DFT results

Calculations on S vacancy in Bi2TeS2 [R3m] (site 3a at 0 0 0.83) with r2SCAN+rVV10 with HSE06 band edges (remark: further charges may be stable) yield a zero phonon line (hole capture at charge 0) of 0.77 eV, a relaxation energy (hole capture at charge 0) of 0.39 eV, a mean phonon energy (hole capture at charge 0) of 13 meV, a lower bound on the Huang Rhys factor (hole capture at charge 0) of 30.0, a classical barrier to nonradiative capture (hole capture at charge 0) of 0.09 eV and an emission peak if radiative (hole capture at charge 0) of 0.38 eV.

With HSE, we obtain for nitrogen on the oxygen site in ordered Mg0.5Zn0.5O [Pmc21] (Wyckoff position 2a (0, 0.16, 0.62)) a zero phonon line (hole capture at charge -1) of 2.34 eV, a relaxation energy (hole capture at charge -1) of 0.85 eV, a mean phonon energy (hole capture at charge -1) of 58 meV, a lower bound on the Huang Rhys factor (hole capture at charge -1) of 14.6, a classical barrier to nonradiative capture (hole capture at charge -1) of 0.65 eV and an emission peak if radiative (hole capture at charge -1) of 1.49 eV.

With r2SCAN+rVV10 with HSE06 band edges, we obtain for a sulfur monovacancy in YSbS3 [P21/m] (2e site (0.46, 0.25, 0.33)) (remark: further charges may be stable) a zero phonon line (electron capture at charge +1) of 0.84 eV, a relaxation energy (electron capture at charge +1) of 0.71 eV, a mean phonon energy (electron capture at charge +1) of 12 meV, a lower bound on the Huang Rhys factor (electron capture at charge +1) of 60.6 and a classical barrier to nonradiative capture (electron capture at charge +1) of 0.01 eV.

With r2SCAN with HSE06 band edges, we obtain for a scandium monovacancy in ScVO4 [Cmcm] (remark: further charges may be stable) a zero phonon line (electron capture at charge -2) of 2.97 eV, a relaxation energy (electron capture at charge -2) of 1.08 eV, a mean phonon energy (electron capture at charge -2) of 92 meV, a lower bound on the Huang Rhys factor (electron capture at charge -2) of 11.8, a classical barrier to nonradiative capture (electron capture at charge -2) of 0.82 eV and an emission peak if radiative (electron capture at charge -2) of 1.89 eV.

With r2SCAN with HSE06 band edges, we obtain for titanium on the aluminum site in Al4SiO8 [C2/m] (on the 4i (0.24, 0, 0.64) site) a zero phonon line (hole capture at charge 0) of 3.64 eV, a relaxation energy (hole capture at charge 0) of 1.12 eV, a mean phonon energy (hole capture at charge 0) of 91 meV, a lower bound on the Huang Rhys factor (hole capture at charge 0) of 12.3, a classical barrier to nonradiative capture (hole capture at charge 0) of 1.42 eV and an emission peak if radiative (hole capture at charge 0) of 2.52 eV.

With r2SCAN with HSE06 band edges, we obtain for fluorine on the selenium site in Sr2Bi2O2Se3 [C2/m] (on the 4i (0.37, 0, 0.29) site) (remark: further charges may be stable) a zero phonon line (hole capture at charge -1) of 0.95 eV, a relaxation energy (hole capture at charge -1) of 0.60 eV, a mean phonon energy (hole capture at charge -1) of 19 meV, a lower bound on the Huang Rhys factor (hole capture at charge -1) of 30.7 and a classical barrier to nonradiative capture (hole capture at charge -1) of 0.05 eV.

With r2SCAN with HSE06 band edges, we obtain for an oxygen monovacancy in AgNb3O8 [Ibam] (Wyckoff 8j, x = 0.11, y = 0.57, z = 0) (remark: further charges may be stable) a zero phonon line (hole capture at charge 0) of 2.25 eV, a relaxation energy (hole capture at charge 0) of 0.67 eV, a mean phonon energy (hole capture at charge 0) of 60 meV, a lower bound on the Huang Rhys factor (hole capture at charge 0) of 11.2, a classical barrier to nonradiative capture (hole capture at charge 0) of 0.94 eV and an emission peak if radiative (hole capture at charge 0) of 1.59 eV.

With r2SCAN with HSE06 band edges, we obtain for niobium on the titanium site in Ti(SeO3)2 [P21/c] (remark: further charges may be stable) a zero phonon line (hole capture at charge 0) of 3.34 eV, a relaxation energy (hole capture at charge 0) of 0.76 eV, a mean phonon energy (hole capture at charge 0) of 91 meV, a lower bound on the Huang Rhys factor (hole capture at charge 0) of 8.4 and an emission peak if radiative (hole capture at charge 0) of 2.58 eV.

With r2SCAN with HSE06 band edges, we obtain for nitrogen on the selenium site in ordered Mg0.25Zn0.75Se [P-43m] (remark: further charges may be stable) a zero phonon line (electron capture at charge 0) of 2.37 eV, a relaxation energy (electron capture at charge 0) of 0.76 eV, a mean phonon energy (electron capture at charge 0) of 16 meV, a lower bound on the Huang Rhys factor (electron capture at charge 0) of 46.7, a classical barrier to nonradiative capture (electron capture at charge 0) of 0.86 eV and an emission peak if radiative (electron capture at charge 0) of 1.61 eV.

Calculations on a fluorine monovacancy in BaMgBiF [P4/nmm] with r2SCAN+rVV10 with HSE06 band edges yield a zero phonon line (hole capture at charge 0) of 1.01 eV, a relaxation energy (hole capture at charge 0) of 0.32 eV, a mean phonon energy (hole capture at charge 0) of 17 meV, a lower bound on the Huang Rhys factor (hole capture at charge 0) of 18.4, a classical barrier to nonradiative capture (hole capture at charge 0) of 0.38 eV and an emission peak if radiative (hole capture at charge 0) of 0.69 eV.

With r2SCAN with HSE06 band edges, we obtain for C on O's site in Hf2ON2 [I4/mmm] a zero phonon line (hole capture at charge -1) of 2.14 eV, a relaxation energy (hole capture at charge -1) of 0.55 eV, a mean phonon energy (hole capture at charge -1) of 54 meV, a lower bound on the Huang Rhys factor (hole capture at charge -1) of 10.3, a classical barrier to nonradiative capture (hole capture at charge -1) of 1.14 eV and an emission peak if radiative (hole capture at charge -1) of 1.59 eV.

With r2SCAN with HSE06 band edges, we obtain for nickel on the sodium site in cubic Na2S a zero phonon line (hole capture at charge 0) of 1.84 eV, a relaxation energy (hole capture at charge 0) of 0.81 eV, a mean phonon energy (hole capture at charge 0) of 23 meV, a lower bound on the Huang Rhys factor (hole capture at charge 0) of 35.0, a classical barrier to nonradiative capture (hole capture at charge 0) of 0.33 eV and an emission peak if radiative (hole capture at charge 0) of 1.03 eV.

Calculations on a zinc antisite on the tin site in Zn2SnO4 [Cmmm] with r2SCAN with HSE06 band edges yield a zero phonon line (electron capture at charge -1) of 0.91 eV, a relaxation energy (electron capture at charge -1) of 0.84 eV, a mean phonon energy (electron capture at charge -1) of 42 meV, a lower bound on the Huang Rhys factor (electron capture at charge -1) of 19.7 and a classical barrier to nonradiative capture (electron capture at charge -1) of 0.00 eV.

Calculations on N on O's site in Lu2Ti4O11 [C2/c] (site 4e at 0 0.68 0.25) with r2SCAN with HSE06 band edges (remark: further charges may be stable) yield a zero phonon line (electron capture at charge 0) of 3.11 eV, a relaxation energy (electron capture at charge 0) of 1.19 eV, a mean phonon energy (electron capture at charge 0) of 59 meV, a lower bound on the Huang Rhys factor (electron capture at charge 0) of 20.1, a classical barrier to nonradiative capture (electron capture at charge 0) of 0.78 eV and an emission peak if radiative (electron capture at charge 0) of 1.92 eV.

With r2SCAN with HSE06 band edges, we obtain for oxygen on the arsenic site in CdGeAsP [Cc] (remark: further charges may be stable) a zero phonon line (hole capture at charge -1) of 0.58 eV, a relaxation energy (hole capture at charge -1) of 0.24 eV, a mean phonon energy (hole capture at charge -1) of 23 meV, a lower bound on the Huang Rhys factor (hole capture at charge -1) of 10.7, a classical barrier to nonradiative capture (hole capture at charge -1) of 0.11 eV and an emission peak if radiative (hole capture at charge -1) of 0.33 eV.

Calculations on terbium on the strontium site in Sr3W2O9 [C2/c] (4e site (0, 0.24, 0.25)) with r2SCAN with HSE06 band edges (remark: further charges may be stable) yield a zero phonon line (hole capture at charge 0) of 3.57 eV, a relaxation energy (hole capture at charge 0) of 0.96 eV, a mean phonon energy (hole capture at charge 0) of 74 meV, a classical barrier to nonradiative capture (hole capture at charge 0) of 1.76 eV, an emission peak if radiative (hole capture at charge 0) of 2.60 eV and an emission width at 300 K (hole capture at charge 0) of 0.67 eV.

With r2SCAN with HSE06 band edges, we obtain for an antimony monovacancy in Nb3Sb2Te5 [I-43m] a zero phonon line (electron capture at charge +1) of 0.64 eV, a relaxation energy (electron capture at charge +1) of 0.09 eV, a mean phonon energy (electron capture at charge +1) of 15 meV, a lower bound on the Huang Rhys factor (electron capture at charge +1) of 5.7, a classical barrier to nonradiative capture (electron capture at charge +1) of 0.89 eV and an emission peak if radiative (electron capture at charge +1) of 0.56 eV.

With r2SCAN with HSE06 band edges, we obtain for fluorine on the sulfur site in SrS3 [P-421m] (4e site (0.18, 0.68, 0.47)) a zero phonon line (electron capture at charge 0) of 1.67 eV, a relaxation energy (electron capture at charge 0) of 0.69 eV, an emission peak if radiative (electron capture at charge 0) of 0.97 eV and an emission width at 300 K (electron capture at charge 0) of 0.47 eV.

Calculations on an arsenic monovacancy in As2Se2S [C2/m] (on the 4i (0.11, 0, 0.42) site) with r2SCAN+rVV10 with HSE06 band edges (remark: further charges may be stable) yield a zero phonon line (hole capture at charge 0) of 0.79 eV, a relaxation energy (hole capture at charge 0) of 0.66 eV, a mean phonon energy (hole capture at charge 0) of 9 meV, a lower bound on the Huang Rhys factor (hole capture at charge 0) of 77.4 and a classical barrier to nonradiative capture (hole capture at charge 0) of 0.01 eV.

Calculations on cerium on the hafnium site in HfS2 [P63/mmc] with r2SCAN+rVV10 with HSE06 band edges yield a zero phonon line (hole capture at charge -1) of 1.59 eV, a relaxation energy (hole capture at charge -1) of 0.28 eV, a mean phonon energy (hole capture at charge -1) of 33 meV, a lower bound on the Huang Rhys factor (hole capture at charge -1) of 8.5, a classical barrier to nonradiative capture (hole capture at charge -1) of 1.50 eV and an emission peak if radiative (hole capture at charge -1) of 1.31 eV.

Calculations on a tungsten monovacancy in ordered W0.75Mo0.25Se2 [P-6m2] (Wyckoff position 1a (0, 0, 0)) with r2SCAN+rVV10 with HSE06 band edges (remark: further charges may be stable) yield a zero phonon line (electron capture at charge 0) of 0.89 eV, a relaxation energy (electron capture at charge 0) of 0.08 eV, an emission peak if radiative (electron capture at charge 0) of 0.81 eV and an emission width at 300 K (electron capture at charge 0) of 0.15 eV.

Calculations on Mg on Al's site in Sr6YAl(BO3)6 [R-3] with r2SCAN with HSE06 band edges (remark: further charges may be stable) yield a zero phonon line (electron capture at charge 0) of 5.39 eV, a relaxation energy (electron capture at charge 0) of 1.31 eV, a mean phonon energy (electron capture at charge 0) of 80 meV, a lower bound on the Huang Rhys factor (electron capture at charge 0) of 16.4, a classical barrier to nonradiative capture (electron capture at charge 0) of 3.19 eV and an emission peak if radiative (electron capture at charge 0) of 4.09 eV.

With r2SCAN with HSE06 band edges, we obtain for an oxygen monovacancy in La2As4O9 [P-1] (on the 2i (0.15, 0.6, 0.64) site) (remark: further charges may be stable) a zero phonon line (electron capture at charge +2) of 2.47 eV and a classical barrier to nonradiative capture (electron capture at charge +2) of 0.06 eV.

Calculations on the tin self-interstitial in Sn(SO3)2 [P21/c] with r2SCAN with HSE06 band edges (remark: further charges may be stable) yield a zero phonon line (electron capture at charge +3) of 4.01 eV, a relaxation energy (electron capture at charge +3) of 1.07 eV, a mean phonon energy (electron capture at charge +3) of 58 meV, a classical barrier to nonradiative capture (electron capture at charge +3) of 2.02 eV, an emission peak if radiative (electron capture at charge +3) of 2.94 eV and an emission width at 300 K (electron capture at charge +3) of 0.65 eV.